Calculated properties

DFT (r2SCAN) predicts that α-Bi2O2(SeO3) (Aem2) has a magnetic moment of 0.00 μB per atom.
r²SCAN+U predicts that rhombohedral Pu₇GeCl₁₂ (No. 148) has a formation energy of -2.09 eV/atom.
DFT (PBEsol) gives a neutral Ag vacancy (site 1 of 2) in SrAg2SnS3Se (P1) (32-atom cell, from the pure elements) a formation enthalpy of 0.08 eV.
r²SCAN+U predicts that MnO2 (I4/m) (at 600 K) has a Λ_median of heat-carrying phonons of 49 nm, a median group velocity vg of the heat carriers of 4.5 km s⁻¹ and a κ-weighted median phonon relaxation time of 9.8 ps.
r²SCAN+rVV10 predicts that monoclinic K₂Sn₃Br₈ (No. 12) has an electron occupation of the 3p subshell per potassium atom of 6.0, a K 3p-band center vs. VBM (occupied states) of -12.85 eV, an electron occupation of the 5s subshell per tin atom of 2.0, a Sn 5s-band center vs. VBM (occupied states) of -4.81 eV, an electron occupation of the 5p subshell per tin atom of 1.4 and an electron occupation of the 4p subshell per bromine atom of 5.5.
r²SCAN+U gives BaMnRuO6 (P312) a mn* parallel to the (001) plane of 1.2 m_0 and a c-axis electron effective mass of 3.5 m_0.
AM05 predicts that Heusler Co₂TiSn has an a of 5.997 Å. In the lab, it shows a = 6.07 Å (L2_1).
r²SCAN with HSE06 band edges predicts that a film of Mg on Si(001) has a Schottky barrier Φn of 0.236 eV and a Schottky barrier Φp of 0.883 eV. Experiment gives Mg on Si a Schottky barrier for electrons of 0.4 eV (300 K, n-type, approximate) and a Schottky barrier for holes of 0.56 eV (single crystal, (111) face, p-type, C-V).
r²SCAN+rVV10 predicts that triclinic PbHg₂Cl₆ (No. 2) has an energy above hull (E_hull) of 50 meV per atom, an atomization energy per atom of 2.39 eV/atom, a calculated density of 5.41 g/cm3 and a SOC-corrected formation energy of -0.962 eV/atom.
PET-OMat-S (machine-learned potential) predicts that rhombohedral Sn₅S₂Se₂Te (No. 160) (ε_biax = -1.2% in the (101̄0) plane) has a volume per atom of 27.9 Å³/atom.
DFT (r2SCAN) predicts that monoclinic AgIrF₅ (No. 15) has an energy above hull (E_hull) of 14 meV per atom, an atomization energy per atom of 3.60 eV/atom, a calculated density of 6.35 g/cm3 and a SOC-corrected formation energy of -1.563 eV/atom.
r²SCAN+rVV10 gives trigonal GeO₂(101̄0)/hexagonal AgCoO₂(0001) a shortest distance across the interface of 2.15 Å.
r²SCAN+rVV10 predicts that Ag3Br2Cl2 (P-1) has a Re(ε) at 633 nm of 1.1 and an ε″(633 nm) of 0.34.
a model fitted to full electron-phonon transport (PBEsol, on bands fitted to HSE06's) gives tetragonal RbNa₂NbO₄ (No. 121) an optimal orientation-averaged n-type S²σ from a model fitted to full e-ph matrix elements of 1.8 μW/(cm K²).
hybrid DFT (HSE06) predicts that a (110)-oriented monoclinic BaTiV₂O₈ surface (No. 12) (14.1 Å thin film) has a calculated minimum direct energy gap of 2.297 eV.
DFT (r2SCAN) predicts that orthorhombic Y₃Ag₄Ge₄ (No. 71) has a reflectance at 450 nm of 49 %, a reflectance at 550 nm of 47 %, a reflectance at 633 nm of 47 % and a reflectance at 650 nm of 48 %.
r²SCAN+rVV10 predicts that the (131) surface of CsTl3In4Se6 (C2/m) (remark: perhaps lowered by a distortion) has a surface energy per unit area of 0.37 J/m2.
DFT (r2SCAN) gives cubic LiGaSi (No. 216) a maximum longitudinal piezoelectric coefficient e33* of 0.15 C/m², a largest longitudinal piezoelectric modulus d of 1.1 pC/N, a maximum shear piezoelectric coefficient d of 2.0 pC/N, an unsigned hydrostatic piezo coefficient dh of 0.0 pC/N, a maximum longitudinal piezoelectric voltage coefficient of 6.5 mV m/N and a maximum thickness-mode electromechanical coupling coefficient k_t² of 0.1 %.
SCAN+rVV10 predicts that cubic YAg₄Al (No. 216) (remark: doubtful: the average over energy may be far from the value at the Fermi level itself, and can even change the other way) has an electronic density of states near the Fermi level (within about 0.2 eV) of 0.153 states/eV per atom.
DFT (r2SCAN) predicts that Cs2CdV2O6Cl2 (Cm) (remark: signs depend on the cell's orientation) has a d31 coefficient of 2.5 pC/N, a d32 coefficient of -5.0 pC/N, a d33 coefficient of 24.7 pC/N and a d35 coefficient of -6.8 pC/N.
DFT (r2SCAN) gives a (100)-oriented tetragonal Ho₂Pd₂In surface (No. 127) (top layer In, then Pd) a work function of 4.15 eV.
DFT (r2SCAN) predicts that monoclinic Sn₄O(PO₄)₂ (No. 14) has an electron occupation of the 2p subshell per oxygen atom of 5.0 and an O 2p-band center vs. VBM (occupied states) of -3.93 eV.
DFT (r2SCAN) gives orthorhombic Sr₃V₂MoGe₃ (No. 59) a calculated density of 5.23 g/cm3, a signed distance to the hull of all other phases (positive above) of 99 meV per atom, an atomization energy per atom of 4.00 eV/atom and a DOS at the Fermi level of 0.59 per eV per atom.
DFT (r2SCAN) predicts that tetragonal Sc₃MgCu₂ (No. 123) has an ωp of 4.2 eV, a Fermi-surface rms of the electron group velocity of 0.46 ×10⁶ m/s, an electron–phonon coupling-weighted log-average phonon energy ħω_log of 8.9 meV, a root-mean-square phonon energy ħω_2 weighted by electron–phonon coupling of 14 meV, an electron-phonon coupling constant λ times mean square phonon energy of 110 meV² and a phonon energy at which the cumulative electron-phonon coupling λ(ω) reaches half its total of 7.4 meV.
DFT (r2SCAN) gives tetragonal AlRe₂O₆ (No. 136) a magnetic moment of 0.00 μB per atom.
r²SCAN shifted to the HSE06 gap gives rhombohedral BaSbO₃ (No. 148) a static index of refraction (electronic only) of 2.35, an ion-clamped dielectric constant of 5.53, a refractive index at a wavelength of 589 nm of 2.64, a long-wavelength refractive-index anisotropy of 0.014, a Δn at 589 nm of 0.021 and a direct optical absorption onset E_onset at 1 μm⁻¹ of 2.73 eV.
DFT (r2SCAN) gives monoclinic La₃Au₂Ga₄ (No. 12) a lanthanum 5d density of states at the Fermi energy per eV per lanthanum atom of 0.81, a lanthanum 4f density of states at the Fermi energy per eV per lanthanum atom of 0.074, a gold 5d density of states at the Fermi energy per eV per gold atom of 0.057, a gallium 4s density of states at the Fermi energy per eV per gallium atom of 0.026 and a gallium 4p density of states at the Fermi energy per eV per gallium atom of 0.27.
DFT (r2SCAN) predicts that orthorhombic Zr₃NiIr₂ZnIn₂ (No. 38) has a modulus of rigidity of 58.5 GPa, a Young modulus of 156 GPa, a Poisson ratio (ν) of 0.33, a calculated density of 10.5 g/cm3, a bulk modulus B of 149 GPa and a universal anisotropy of 1.5.
DFT (r2SCAN) predicts that trigonal Ti₉C₄O₂ (No. 165) has a product of resistivity and electron mean free path along the least favourable axis of 19.9 ×10⁻¹⁶ Ω m² and a current spin polarisation P of -2 %.
r²SCAN with HSE06 band edges gives a zinc vacancy in monoclinic Cu₂ZnSiTe₃S (No. 8) (growth conditions giving the lowest defect formation energy) (remark: further charges may be stable) an energy of defect formation with the Fermi level at the gap centre of 0.28 eV.
r²SCAN+rVV10 predicts that cubic Ag₃NbSe₄ (No. 215) has a magnetic moment of 0.00 μB per atom.
r²SCAN+rVV10 with HSE06 band edges predicts that the orthorhombic GdScO₃(001)/tetragonal CuInS₂(110) interface, coincidence cell 2 (remark: 4f levels left out) has a VBM of GdScO₃ relative to CuInS₂ of -1.62 eV and a CBM of GdScO₃ relative to CuInS₂ of 3.47 eV.